Computed values

formula & space group & system & theory & result \\
\hline
rubidium thallium zinc chloride (Rb2TlZnCl5) & I4/mcm & - & r²SCAN+rVV10 & field gradient Vzz (Rb) -4.03 ×10²¹ V/m²; field gradient's asymmetry (Rb) 0.02; quadrupole coupling size (Rb) 13.0 MHz; highest NQR line (Rb) 6.51 MHz; field gradient Vzz (Tl) -5.60 ×10²¹ V/m²; field gradient's asymmetry (Tl) 0.00 \\
mercury beryllium tin telluride (Hg4Be3SnTe8) & P-4 & - & r²SCAN+rVV10 & volume 31 Å³/atom \\
intermetallic CoIrAl2 & P4/mmm & - & DFT-r2SCAN & volume 13 Å³/atom \\
intermetallic Y2CuGa & P4/mmm & (110) surface, slab thickness = 7.3 Å & DFT-r2SCAN & work function 3.5 eV \\